Simulation summary

[r²SCAN+rVV10 with HSE06 band edges] Ag2CdSnSeS3 [Cm], nitrogen-for-selenium substitution (N_Se): unpaired electrons (charge 0) = 1, unpaired electrons (charge -1) = 0.00
[r²SCAN+rVV10 with HSE06 band edges] Rb2Mg5As4 [Cmcm], germanium-for-arsenic substitution (Ge_As), site 8f at 0 0.27 0.1: unpaired electrons (charge +1) = 2, unpaired electrons (charge 0) = 1, unpaired electrons (charge -1) = 0.00
[r²SCAN+rVV10 with HSE06 band edges] defect chalcopyrite CdAl2Te4, lithium-for-cadmium substitution (Li_Cd) (remark: further charges may be stable): unpaired electrons (charge 0) = 1, unpaired electrons (charge -1) = 0.00
[r²SCAN with HSE06 band edges] ordered K1.5Na0.5ThO3 [C2/c], vanadium-for-thorium substitution, site 4e at 0 0.25 0.25: unpaired electrons (charge +1) = 0.00, unpaired electrons (charge 0) = 1, unpaired electrons (charge -1) = 2, unpaired electrons (charge -2) = 3
[r²SCAN+rVV10 with HSE06 band edges] ordered In0.5Ga0.5As [I-42d], antisite arsenic on the gallium sublattice (As_Ga) (remark: further charges may be stable): unpaired electrons (charge +2) = 0.00, unpaired electrons (charge +1) = 1, unpaired electrons (charge 0) = 0.00
[r²SCAN with HSE06 band edges] chalcopyrite CuBS2, phosphorus-for-sulfur substitution (P_S): unpaired electrons (charge 0) = 1, unpaired electrons (charge -1) = 0.00
[r²SCAN with HSE06 band edges] Bi3InO6 [R-3], iron-for-indium substitution (Fe_In), site 3a at 0 0 0 (remark: further charges may be stable): unpaired electrons (charge +2) = 3, unpaired electrons (charge +1) = 4, unpaired electrons (charge 0) = 5, unpaired electrons (charge -1) = 4
[r²SCAN with HSE06 band edges] LiTaO3 [Pnma], lithium monovacancy (V_Li) (remark: further charges may be stable): unpaired electrons (charge +1) = 0.00, unpaired electrons (charge 0) = 1, unpaired electrons (charge -1) = 0.00
[r²SCAN with HSE06 band edges] BaDy2PdO5 [P4/mbm], antisite palladium on the barium sublattice (Pd_Ba): unpaired electrons (charge +1) = 1, unpaired electrons (charge -1) = 1, unpaired electrons (charge -2) = 0.00
[r²SCAN with HSE06 band edges] CaMg3GeN4 [Cm], Co on Mg's site, site 2a at 0.34 0 0.54 (remark: further charges may be stable): unpaired electrons (charge +1) = 4, unpaired electrons (charge 0) = 3
[r²SCAN with HSE06 band edges] gamma-Si3N4 [Fd-3m], nitrogen monovacancy (V_N): unpaired electrons (charge +3) = 0.00, unpaired electrons (charge +2) = 1, unpaired electrons (charge +1) = 0.00, unpaired electrons (charge 0) = 1, unpaired electrons (charge -1) = 0.00
[r²SCAN with HSE06 band edges] CeSiO4 [I4_1/amd], niobium-for-cerium substitution (Nb_Ce) (remark: further charges may be stable): unpaired electrons (charge +1) = 0.00, unpaired electrons (charge 0) = 1
[r²SCAN with HSE06 band edges] luzonite-type In0.25Ga0.75N, native nitrogen interstitial (N_i) (remark: further charges may be stable): unpaired electrons (charge +3) = 0.00, unpaired electrons (charge +2) = 1, unpaired electrons (charge +1) = 2, unpaired electrons (charge 0) = 1
[r²SCAN+rVV10 with HSE06 band edges] WSeS [P-3m1], nitrogen-for-selenium substitution (N_Se): unpaired electrons (charge 0) = 1, unpaired electrons (charge -1) = 0.00
[r²SCAN with HSE06 band edges] Sr7Zr(BO3)6 [R-3], zirconium monovacancy (V_Zr): unpaired electrons (charge -3) = 1, unpaired electrons (charge -4) = 0.00